First-principles data

C11H15ClN2O2 (P21/m, no. 11) by r²SCAN+rVV10 → mean atomic volume 9 Å³ per atom